yttrium antimonide/zinc selenide (001) interface / r²SCAN with HSE06 band edges (remark: this method failed a lab check: a barrier's change between two contacts on one III–V crystal; this method failed a lab check: a barrier's change between two nitrides or other such compounds on Si or Ge) / n-type Schottky barrier height -0.11 eV / p-type Schottky barrier height 2.40 eV
In3AsSe3 in Pmn2_1 / r²SCAN+rVV10 / ΔHf -0.57 eV per atom
Li2SO4 in Cmcm / r2SCAN meta-GGA / C11 109 GPa / C12 30.0 GPa / C13 25.2 GPa / C22 115 GPa / C23 45.0 GPa / C33 145 GPa
MgGaSn4 in P21/c / r2SCAN meta-GGA / DOS(EF) (with SOC) 0.43 per eV per atom